Calculated properties

Within r2SCAN meta-GGA, K2GeO2S in C2/m, no. 12 is found to have a net magnetic moment of 0.00 μB/formula unit.
CsSr2Cr2F11 in I4/mmm, no. 139 was studied in r2SCAN+U, where its total magnetic moment per formula unit equals 0.00 μB.
Within r2SCAN meta-GGA, In2MnSnS4 in I-42m, no. 121 is found to have a net magnetic moment of 0.00 μB per formula unit.
Within LAK, Sr2CaMgSi2 in P4/nmm, no. 129 is found to have a net magnetic moment of 0.00 μB per formula unit.
Within PBE0, thortveitite-type Mn2P2O7 (remark: in its own antiferromagnetic order) is found to have a magnetic moment of 0.00 μB per formula unit.
Ba2MgH6 in P-3m1, no. 164 was studied in r2SCAN+rVV10, where its magnetic moment equals 0.00 μB/formula unit.
C6H12N2NiO6 in P21, no. 4 was studied in r2SCAN+U+rVV10, where its total spin moment equals 2.00 μB per formula unit.
Within LDA (VWN), Ni4N in Pm-3m, no. 221 is found to have a total magnetization per formula unit of 1.18 μ_B.
Within r2SCAN meta-GGA, Ir3Fe in Cmcm is found to have a magnetic moment per formula unit of 0.00 μB.
Rb2SnBr5Cl in Cm, no. 8 was studied in vdW-DF3-opt2, where its magnetic moment equals 0.00 μB/formula unit.
PtRh2O4 in R-3m, no. 166 was studied in r2SCAN+rVV10, where its magnetic moment per formula unit equals 0.00 μB.
Sr4YTi5O15 in C2/m was studied in r2SCAN+U, where its magnetic moment equals 0.92 μB per formula unit.
Within r2SCAN+rVV10, alpha-VO(SO4) is found to have a total magnetic moment per formula unit of 1.00 μB.
Within LAK, PdNi2Ga in P4/mmm is found to have a net moment of 0.99 μB/formula unit.
HfTaNbC3 in C2/m, no. 12 was studied in r2SCAN meta-GGA, where its total magnetic moment equals 0.00 μB/formula unit.
Within r2SCAN meta-GGA, Th2Si(P2O7)3 in P-3c1 is found to have a net magnetic moment of 0.00 μB/formula unit.
V3NO7 in R3m was studied in r2SCAN meta-GGA (remark: another spin order may be lower), where its net magnetic moment equals 6.01 μB/formula unit.
RuFeNiAl in F-43m, no. 216 was studied in DFT-LDA, where its net magnetic moment equals 3.94 μB per formula unit.
Within DFT (PBEsol), Ca3SnTe4 in P4/mmm, no. 123 is found to have a net magnetic moment of 0.00 μB per formula unit.
Within r2SCAN+rVV10, RbCu2Sb2 in I4/mmm is found to have a magnetic moment of 0.00 μB/formula unit.
Within r2SCAN meta-GGA, zinc-blende GaP is found to have a magnetic moment of 0.00 μB per formula unit.
Within r2SCAN meta-GGA, GaNb2O5 in P21/m is found to have a total magnetic moment of 0.00 μB per formula unit.
Within r2SCAN+rVV10, Na2AuTeI6 in P1, no. 1 is found to have a total magnetic moment per formula unit of 0.00 μB.
Within optB88-vdW, Mn3FeSi4 in R3, no. 146 is found to have a magnetic moment per formula unit of 2.71 μB.